| Crystal | Symmetry | Case | Theory | Remark | Result |
|---|---|---|---|---|---|
| FeCo3Ga2 | P-3m1 | (0001) surface, ending in half a plane of Ga over Co and Ga | DFT-r2SCAN | - | magnetic moment within the atomic spheres of the uppermost Co atoms 1.48 Bohr magnetons; magnetic moment within the atomic spheres of the uppermost Fe atoms 2.92 Bohr magnetons |
| tetragonal WCo2Ru | P4/mmm | - | DFT-r2SCAN | - | net spin moment 0.00 Bohr magnetons per atom |
| Rh2ZnPdBi8 | I4/mmm | - | DFT-PBEsol | - | mean density of states in a window of roughly ±0.4 eV centred on E_F 0.365 states/eV per atom |
| Cu2MnSbS4 | I-42m | - | DFT-HSE06 | - | net spin moment 0.50 Bohr magnetons per atom |
| rhombohedral Ba3Sc4O9 | R-3m | - | r2SCAN0 | - | calculated bandgap energy 6.05 eV |
| a-Sn0.59In0.27Ga0.14O1.79 | - | - | r2SCAN+rVV10 | a learned potential made the glass; this method failed its lab check; its conductivities tend to be low | thermal conductivity at 600 K from Allen-Feldman theory 0.925 W m-1 K-1 |
| triclinic C30H24CoN8O10 | P-1 | - | DFT-HSE06 | - | size of the largest magnetic moment inside any nitrogen atomic sphere 0.11 Bohr magnetons |
| orthorhombic ErIrB4 | Pbam | - | DFT-r2SCAN | - | shear modulus μ 152 GPa; Young modulus 377 GPa |